Within r²SCAN+rVV10, HgK2SiTe4 (space group I-42m, tetragonal) is found to have a magnetic moment of 0.00 μB per formula unit.
Au2Zn (space group I4/mmm, tetragonal) was studied in r²SCAN, where its magnetic moment equals 0.00 μB per formula unit.
Within r²SCAN, Ac2CdO4 (space group I4/mmm, tetragonal) is found to have a magnetic moment of 0.00 μB per formula unit.
Within HSE03, L10 FePt (space group P4/mmm) is found to have a magnetic moment of 3.60 μB per formula unit.
BaMnP2Se8 (space group P-3, trigonal) was studied in HSE12s, where its magnetic moment equals 3.0 μB per formula unit.
RhScSe3 (space group R3c, rhombohedral) was studied in r²SCAN, where its magnetic moment equals 0.00 μB per formula unit.
AgCaF6V (space group P-31c, trigonal) was studied in PBE+U (remark: another spin order may be lower), where its magnetic moment equals 2.00 μB per formula unit.
Within PBEsol, Fe2NbV3 (space group P4/mmm, tetragonal) (remark: another spin order may be lower) is found to have a magnetic moment of 1.16 μB per formula unit.
Within r²SCAN+rVV10, CdS4Zn3 (space group Pmn2_1, orthorhombic) is found to have a magnetic moment of 0.00 μB per formula unit.
Bi2TeTh (space group Cmcm, orthorhombic) was studied in rev-vdW-DF2, where its magnetic moment equals 0.00 μB per formula unit.
Within r²SCAN, MgCo6Zn6 (space group Immm) is found to have a magnetic moment of 8.79 μB per formula unit.
Within r²SCAN, BiK3Na9Nb3O16 (space group R3m, rhombohedral) is found to have a magnetic moment of 0.00 μB per formula unit.
AlO3Sb (space group R-3, rhombohedral) was studied in r²SCAN+D4, where its magnetic moment equals 0.00 μB per formula unit.
Within r²SCAN+rVV10, In3F5 (space group Pm) is found to have a magnetic moment of 0.00 μB per formula unit.
Within PBE, La2O6TiY (space group P3m1, trigonal) (remark: another spin order may be lower) is found to have a magnetic moment of 1.00 μB per formula unit.
GaLiSe4Zn2 (space group I-42m, tetragonal) was studied in r²SCAN, where its magnetic moment equals 0.00 μB per formula unit.
BaGe3Pt (space group I4mm, tetragonal) was studied in r²SCAN, where its magnetic moment equals 0.00 μB per formula unit.
Within r²SCAN+U, Mn2O13V4 (space group C2/m, monoclinic) (remark: the magnetic order is undecided) is found to have a magnetic moment of 8.00 μB per formula unit.
Within MS0, O6TaTiV (space group P4_2nm, tetragonal) (remark: other calculations of this phase find no net moment) is found to have a magnetic moment of 2.00 μB per formula unit.
Li2RhO3 (space group C2/m) was studied in r²SCAN (remark: the magnetic order is undecided), where its magnetic moment equals 1.00 μB per formula unit.
Within PBEsol, CoGeMn (space group P6_3/mmc, hexagonal) is found to have a magnetic moment of 2.80 μB per formula unit.
Br6CaTlU (space group P-31c, trigonal) was studied in r²SCAN+U, where its magnetic moment equals 3.00 μB per formula unit.
BiTe2 (space group C2/m, monoclinic) was studied in r²SCAN+rVV10, where its magnetic moment equals 0.00 μB per formula unit.
O4TiV (space group Pmn2_1, orthorhombic) was studied in r²SCAN+U, where its magnetic moment equals 1.00 μB per formula unit.